formula; symmetry; functional; result
Ca2CdIn; P4/mmm, #123; r2SCAN-L; "volume of the conventional unit cell 112.0 Å³; number of formula units Z 1; volume per atom 28.00 Å³"
In2AsP; Cm; GFN1-xTB (tight binding); "cell volume 435.9 Å³; number of formula units Z 4"
Ni4Cu5Sn3; P3m1, #156; LDA; "conventional cell volume 152.9 Å³; number of formula units Z 1; volume per atom 12.74 Å³"
3R-MoSSe; R3m, #160; rev-vdW-DF2; "unit-cell volume (hexagonal axes) 172.2 Å³; number of formula units Z 3"
Zr2NbO6; Immm; PBEsol; volume of the conventional unit cell (Z = 2) 190.7 Å³
Cu2NiSnS4; Fmm2; PET-OMat-S (machine-learned potential); "volume of the unit cell 616.8 Å³; number of formula units Z 4"
ordered Mg0.5Zn0.5O; Cm, #8; PBEsol; "unit-cell volume 189.2 Å³; number of atoms in the cell 16; volume per atom 11.83 Å³"
TlV2O5; P21/c, #14; r2SCAN+U; cell volume V (32 atoms) 514.6 Å³
NaCl-type CdS; -; TPSS; "unit cell volume (8 atoms) 164.7 Å³; volume per atom 20.59 Å³"
beta-WB; -; PET-MAD-S 1.6 (machine-learned potential); "volume of the conventional unit cell 82.79 Å³; number of formula units Z 4"
SiWO5; Pm; PBEsol; conventional cell volume (7 atoms) 94.73 Å³
Sc3GaO; P63/mmc, #194; LDA; "unit cell volume 156.1 Å³; number of atoms in the cell 10"